Simulation summary

HgVBr3 in P-1 | HSE06 | theoretical direct band gap 0.34 eV
amorphous H-N-B-Si (31 at.% N, 22 at.% B and 15 at.% Si, balance H, 2.492 g/cc) | r2SCAN+rVV10 (remark: a learned potential made the glass) | optical relative permittivity ε_opt 4.62 | static dielectric constant (electronic + ionic) 8.80
NiScAlO4 in Imma | r2SCAN+U | Al–O nearest-neighbor distance 1.80 Å | Ni–O nearest-neighbor distance 2.08 Å | Sc–O nearest-neighbor distance 2.09 Å
BiPt3O6 in Cmmm | r2SCAN | C44 44.7 GPa | C55 44.9 GPa | C66 87.7 GPa
HfZrO4 in Pc, La on Zr's site next to Mg on Hf's site, an ordered alloy | PBE0 (remark: the host may rearrange around La_Zr–Mg_Hf(+1); the host may rearrange around La_Zr–Mg_Hf(0)) | transition level ε(+1/0) measured from the VBM 1.05 eV
Y3BiO3 in C2/m | r2SCAN | rigidity modulus 47.4 GPa | modulus of elasticity 123 GPa | Poisson's ratio 0.30 | crystallographic density Dx 6.59 g/cm³ | K 102 GPa | universal elastic anisotropy index 0.18
Rh3Zn2Ge in Cmmm | r2SCAN | C11 329 GPa | C12 138 GPa | C13 154 GPa | C22 327 GPa | C23 151 GPa | C33 295 GPa
Ca2Pt4GeAs3 in P-4m2 | r2SCAN | Ge NQCC (absolute value) 36.4 MHz | position of the highest-frequency peak in the germanium NQR spectrum 6.07 MHz